Experiment gives Li2In2GeSe6 (Cc) a band gap of 2.3 eV. Within r2SCAN+D4, monoclinic Li2In2GeSe6 (space group Cc) is found to have a calculated band gap of 1.66 eV.
trigonal BaRuAsO6 (space group P312) was studied in r2SCAN+rVV10 (remark: not the ground state), where its calculated band gap equals 0.37 eV.
Within HSE06, rhombohedral SbSiSe3 (space group R-3) is found to have a calculated band gap of 0.98 eV.
Within HSE06, monoclinic KYbP2O7 (space group P21/c) is found to have a calculated band gap of 4.99 eV.
Within HISS, orthorhombic Na5InO4 (010) (space group Pmmn) (11.4 Å thick film) is found to have a calculated band gap of 3.31 eV.
Within HSE06, Ag2Cu2TiS4 (space group I-42m) is found to have a calculated band gap of 2.49 eV.
Within HSE03, rhombohedral CoRh3Se8 (space group R-3m) is found to have a calculated band gap of 0.00 eV.
Within HSE06, monoclinic C10H8F3NO3S (space group P21) is found to have a calculated band gap of 5.33 eV.
Within HSE06, AgBiCr2O8 (space group I-4) is found to have a calculated band gap of 2.54 eV.
Within HSE06, monoclinic Rb2AcBiSe4 (space group P2/m) is found to have a calculated band gap of 2.34 eV.
Within r2SCAN+rVV10, Ba4CaSe5 (space group R-3m) is found to have a calculated band gap of 2.22 eV.
cubic NaBa3SiS3 (space group I-43m) was studied in HSE06, where its calculated band gap equals 1.73 eV.